First-principles data

With r2SCAN+rVV10, we obtain for Sr$_2$ZnBiSb [Cmc2$_1$, no. 36] a cell volume V of 647.0 Å³ and a number of formula units Z of 4.
Calculations on HfTi5Pd6 [Cmmm] with r²SCAN yield a volume of the unit cell (24 atoms) of 380.4 Å³.
Calculations on rhombohedral GeSe [R3m, no. 160] with LDA yield a cell volume (hexagonal axes, Z = 3) of 127.6 Å³.
Calculations on CdBeS2 [I-42d] with r2SCAN+rVV10 yield a unit cell volume (16 atoms) of 301.4 Å³ and a volume per atom of 18.84 Å³.